Formula	Symmetry	Case	Method	Remark	Result	experiment
KAlSiO4	I-4	-	r2SCAN	-	lowest optical phonon at the zone centre (negative if imaginary) 76.19 cm⁻¹	-
Ba5Bi2Sb	Pbam	-	r²SCAN+rVV10	-	magnetisation 0.031 T; spin polarisation at Fermi level 27 %	-
AgZrO3	P2_1	-	r2SCAN	-	computed least direct gap 0.30 eV	-
coesite (SiO2)	-	As interstitial	r²SCAN, against HSE06's band edges	-	defect's donor level, below the conduction-band bottom 4.19 eV; defect's acceptor level, above the valence-band top 5.12 eV; defect's deepest level, from the nearer band edge 3.52 eV	-
SmCrS3 (001)	Pnma	S-terminated, with Sm beneath, from the bulk band edges	HSE06	4f levels left out	surface electron affinity 4.31 eV	-
Ba2EuB6O12	R-3	-	r²SCAN shifted to the HSE06 gap	-	refractive index at long wavelengths 1.65; electronic permittivity 2.72; refractive index at 589 nm 1.68; birefringence at long wavelengths 0.070; birefringence at 589 nm 0.072; onset of direct absorption at 1 per μm 3.09 eV	-
CaNb2O4	Pbcm	-	r2SCAN	-	shear modulus 87.9 GPa; Young's modulus 224 GPa; Poisson ratio 0.28; density 5.48 g/cm³; hydrostatic bulk modulus 164 GPa; universal anisotropy index 1.8	-
Cs3UCl8	P6_3mc	-	r²SCAN+U	-	other spins edge below the valence band top 0.07 eV; other spins edge above the conduction band bottom 0.58 eV	-
CrMnNiGa	F-43m	-	r2SCAN	-	unscreened plasma energy of free electrons 3.68 eV; lowest plasmon 15.58 eV; sunlight absorbed by an opaque piece 51 %; daylight through a 10 nm film 28 %; mean interband ε2 from 800 to 2500 nm 18	-
VF2	Pa-3	temperature: 300	Boltzmann equation in the hybrid HSE06	-	mean width of the phonons, as a share of their frequency, at 300 K by the Boltzmann equation in HSE06 0.99 %; share of the lattice thermal conductivity that is tunnelling between modes at 300 K by the Boltzmann equation in HSE06 2.58 %	-
Mg22SnTe24	P-42m	-	r²SCAN+rVV10	-	net moment 0.00 μB per atom	-
Kr	P6_3/mmc	-	HSE06+BSE	-	binding energy of the lowest direct exciton 2.048 eV; energy of the lowest bright exciton 6.595 eV; refractive index at 589 nm with excitons 1.445	Kr (solid, Fm-3m): exciton binding energy 1.5 eV (Frenkel exciton, gap minus lowest exciton energy), refractive index 1.346 (at 546.1 nm, solid at the triple point)
Gd3Y13O24	P1	-	r2SCAN	-	electron mass (at 8° from [110]) 0.65 m_e; electron mass (across that direction) 0.64 m_e	-
SrMg2Sb2	P-3m1	Al atom occupying a Mg lattice site, in the growth that favours it most	r²SCAN+rVV10 with HSE06 band edges	-	formation energy with Fermi level in mid gap 0.26 eV	-
Y4TeSe3	Pm-3m	-	r²SCAN+rVV10	-	computed band gap 0.00 eV	-
PtRuNi2Si2	P4mm	-	rev-vdW-DF2	-	volume 12.5 Å³ per atom	-